Calculated properties

crystal  symmetry  case  functional  remark  result
Co₂P₅O₁₆  P2/c, no. 13  -  r2SCAN+U  -  C44 34.0 GPa; C55 49.0 GPa; C66 27.6 GPa; C15 -0.4 GPa; C25 -9.1 GPa; C35 -1.0 GPa
ordered Ta₀.₅Nb₀.₅O₂  I4₁md, no. 109  -  r2SCAN shifted to the HSE06 gap  -  calculated absorption onset relative to the band gap 0.35 eV; energy at which direct absorption first reaches 10 per micrometre 1.71 eV; linear absorption coefficient (direct transitions, 589 nm) 35 per μm; ideal PCE at 0.5 μm absorber thickness (direct transitions only) 22.8 %
Sb₂Se₂S  R3̄m, no. 166  -  r2SCAN+D4  -  layer exfoliation energy 16.3 meV Å⁻²; single-layer E_vac − E_VBM (E_vac − E_F for a metal) 5.566 eV; net sheet magnetisation of a free-standing layer 0 μB per nm²; calculated monolayer E_g,dir − E_g 0.20 eV; calculated E_g(monolayer) − E_g(bulk) 0.60 eV
Ce₅AmP₆  C2/m, no. 12  -  r2SCAN+rVV10  -  Ce–P nearest-neighbor distance 2.93 angstrom; Am–P nearest-neighbor distance 2.94 angstrom
Ti₂PtBN  R3̄m, no. 166  -  r2SCAN  -  net magnetization 0.00 μB/atom
Sc₄SbAs₂Se  P2/m, no. 10  -  r2SCAN  -  real dielectric function ε_1(633 nm) 8.3; optical dielectric constant (imaginary part, 633 nm) 10
zirconium monoarsenide (ZrAs)  R3m, no. 160  -  r2SCAN  -  average imaginary part of the interband relative permittivity (800–2500 nm) 37
SbSO  I4/mmm, no. 139  -2% uniaxial strain along [110]  PET-MAD-S 1.6 (machine-learned potential)  without LO-TO splitting  highest Γ-point phonon frequency 536 cm-1